Computed values

| Crystal | Case | lab value | Method | Mean phonon thermal conductivity κ$_{ph}$ at a temperature of 300 K [W/m·K] | Phonon thermal conductivity κ$_{ph}$ in the plane normal to c at 300 K [W/m·K] | κ$_L$ along the c axis at 300 K [W/m·K] | Mean κ$_{lat}$ of the monoisotopic crystal at T = 300 K [W/m·K] |
|---|---|---|---|---|---|---|---|
| zinc-blende ZnS | -0.5% uniaxial strain along [111] | unstrained ZnS (F-43m): thermal conductivity 27.2 W/(m K) (298 K, multispectral-grade CVD); unstrained ZnS (cubic, F-43m): thermal conductivity 0.27 W/(cm K) (300 K); unstrained ZnS (zincblende, F-43m): thermal conductivity 0.26 W/(cm K) (300 K) | DFT (PBEsol) | 41.22 | 41.68 | 40.31 | 47.76 |
| AlN (aluminum nitride) | -1% biaxial strain in the (0001) plane | unstrained AlN (P63mc): thermal conductivity 260 W/(m K) (substrate ceramic), thermal conductivity 180 W/(m K) (substrate ceramic); unstrained AlN (hexagonal, P63mc): thermal conductivity 285 W/(m K) | PET-OMat-S (machine-learned potential) | 300.0 | 308.9 | 282.1 | 300.4 |